Q: What does r2SCAN give for BeAsP (space group Pna21) (carriers: holes, per-atom: 0.1) (remark: the doped crystal may be unstable)?
A: The r2SCAN superconducting transition temperature at a doping of 0.1 holes per atom is 36.3 K, the anisotropic T_c at a doping of 0.1 holes per atom (r2SCAN) is 36.3 K, the r2SCAN electron-phonon coupling constant λ at a doping of 0.1 holes per atom is 1.62 and the logarithmic average frequency of the Eliashberg function α²F(ω) from r2SCAN with 0.1 doped holes per atom is 20.2 meV.